{"compound": "hexagonal Co5 Si3 Zr1", "space_group": "P63/m", "method": "DFT (r2SCAN)", "hull distance [meV atom⁻¹]": 9, "crystal binding energy relative to isolated atoms [eV atom⁻¹]": 5.33, "density of states at the Fermi energy [per eV per atom]": 0.47, "bare Sommerfeld coefficient [mJ/(mol K²)]": 9.99, "volumetric mass density [g/cm^3]": 7.22}
{"compound": "hexagonal N3 Si1 Y4", "space_group": "P63/mmc", "method": "DFT (r2SCAN)", "hull distance [meV atom⁻¹]": 115, "crystal binding energy relative to isolated atoms [eV atom⁻¹]": 6.02, "density of states at the Fermi energy [per eV per atom]": 0.14, "bare Sommerfeld coefficient [mJ/(mol K²)]": 2.64, "volumetric mass density [g/cm^3]": 5.27}
{"compound": "TiGaAl", "space_group": "Cmcm", "method": "DFT (r2SCAN)", "hull distance [meV atom⁻¹]": 77, "crystal binding energy relative to isolated atoms [eV atom⁻¹]": 4.11, "density of states at the Fermi energy [per eV per atom]": 0.56, "bare Sommerfeld coefficient [mJ/(mol K²)]": 3.99, "volumetric mass density [g/cm^3]": 5.05}
{"compound": "Ba6PtIn2O", "space_group": "Fm-3m", "method": "DFT (r2SCAN)", "hull distance [meV atom⁻¹]": 86, "crystal binding energy relative to isolated atoms [eV atom⁻¹]": 3.50, "density of states at the Fermi energy [per eV per atom]": 0.52, "bare Sommerfeld coefficient [mJ/(mol K²)]": 12.3, "volumetric mass density [g/cm^3]": 5.45, "formation energy E_f calculated with spin–orbit coupling (SOC) [eV atom⁻¹]": -0.932}
{"compound": "tetragonal Ge1 Ni3 Si2", "space_group": "P4mm", "method": "PBEsol+DMFT", "electronic specific heat coefficient [mJ/(mol K²)]": 8.814}
{"compound": "rhombohedral As1 Br1 Ni1 Zn1", "space_group": "R-3m", "method": "PET-MAD, harmonic, at constant volume, on a structure that the potential relaxed and DFT didn't", "harmonic heat capacity at 298 K by a learned potential [J/(mol K)]": 94.4}
{"compound": "tetragonal Ge1 Ni9 Zn2", "space_group": "P4/mmm", "method": "DFT (r2SCAN)", "hull distance [meV atom⁻¹]": 17, "crystal binding energy relative to isolated atoms [eV atom⁻¹]": 4.21, "density of states at the Fermi energy [per eV per atom]": 0.61, "bare Sommerfeld coefficient [mJ/(mol K²)]": 17.3, "volumetric mass density [g/cm^3]": 9.18}
{"compound": "Y5RuIr4", "space_group": "P4/mmm", "method": "DFT (r2SCAN)", "hull distance [meV atom⁻¹]": 25, "crystal binding energy relative to isolated atoms [eV atom⁻¹]": 6.30, "density of states at the Fermi energy [per eV per atom]": 0.31, "bare Sommerfeld coefficient [mJ/(mol K²)]": 7.3, "volumetric mass density [g/cm^3]": 11, "formation energy E_f calculated with spin–orbit coupling (SOC) [eV atom⁻¹]": -0.738}
{"compound": "non-crystalline arsenic-tellurium-selenium (23 at.% As, 16 at.% Te and 61 at.% Se)", "method": "r2SCAN+rVV10", "remark": "a learned potential made the glass", "vibrational contribution to the entropy at 300 K [k_B per atom]": 5.34, "phonon zero-point energy [meV atom⁻¹]": 23.7}
{"compound": "monoclinic Ge1 La4 S2 Se1", "space_group": "P2/m", "method": "r2SCAN+rVV10", "hull distance [meV atom⁻¹]": 15, "crystal binding energy relative to isolated atoms [eV atom⁻¹]": 5.82, "density of states at the Fermi energy [per eV per atom]": 0.37, "bare Sommerfeld coefficient [mJ/(mol K²)]": 7.04, "volumetric mass density [g/cm^3]": 5.84}
{"compound": "cubic Al12 Nb1 Ti3", "space_group": "Im-3m", "method": "PBEsol+DMFT", "electronic specific heat coefficient [mJ/(mol K²)]": 29.39}
{"compound": "monoclinic Bi1 F1 O2 Sr1", "space_group": "P21/m", "method": "DFT (r2SCAN)", "vibrational entropy S_vib at T = 50 K [J/(mol K)]": 17.0, "vibrational entropy S_vib at T = 100 K [J/(mol K)]": 48.5, "vibrational entropy S_vib at T = 200 K [J/(mol K)]": 103.0, "vibrational entropy S_vib at T = 298 K [J/(mol K)]": 143.5, "vibrational entropy S_vib at T = 600 K [J/(mol K)]": 224.0, "vibrational entropy S_vib at T = 1000 K [J/(mol K)]": 286.0}
{"compound": "orthorhombic Ga4 Pt1 Y1", "space_group": "Cmcm", "method": "DFT (r2SCAN)", "hull distance [meV atom⁻¹]": 17, "crystal binding energy relative to isolated atoms [eV atom⁻¹]": 4.23, "density of states at the Fermi energy [per eV per atom]": 0.26, "bare Sommerfeld coefficient [mJ/(mol K²)]": 3.72, "volumetric mass density [g/cm^3]": 8.60, "formation energy E_f calculated with spin–orbit coupling (SOC) [eV atom⁻¹]": -0.697}
{"compound": "tetragonal C2HK5N4", "space_group": "P4/ncc", "method": "r2SCAN+rVV10", "CV,m at 50 K [J/(mol K)]": 70, "CV,m at 100 K [J/(mol K)]": 145, "CV,m at 200 K [J/(mol K)]": 200, "CV,m at 298 K [J/(mol K)]": 227, "CV,m at 600 K [J/(mol K)]": 264, "CV,m at 1000 K [J/(mol K)]": 282}
{"compound": "InAl2SbAs2", "space_group": "P3m1", "method": "PET-OMAD-S (machine-learned potential)", "third-law entropy at 298.15 K [J/(mol K)]": 203.16}
{"compound": "tetragonal O6 Ru1 Sr2 Ti1", "space_group": "P4/mmm", "system": "P4/mmm ordering, 67% unlike pairs", "method": "PBEsol+DMFT", "electronic specific heat coefficient [mJ/(mol K²)]": 28.70}